Computed values

compound & space group & method & remark & result \\
\hline
MnFeGa & P63/mmc & r²SCAN, harmonic, at constant volume & - & harmonic heat capacity C$_{V}$ at 298 K (r2SCAN) 69.6 J/(mol K) \\
amorphous Ti59Ta33Ni8 & - & r²SCAN & a learned potential made the glass; some cells are partly ordered & total DOS at the Fermi level 1.1 per eV per atom; γ$_{bare}$ 3.0 ×10⁻⁴ k_B/K per atom \\
V2AlN & P63/mmc & PBEsol+DMFT & - & γ$_{el}$ 7.504 mJ/(mol K²) \\
PdNi6In3Sn2 & P-3m1 & PBEsol+DMFT & - & γ$_{el}$ 18.14 mJ/(mol K²) \\